DFT results

Calculations on anticotunnite lithium sulphide with r²SCANh yield a unit-cell volume (12 atoms) of 172.2 Å³.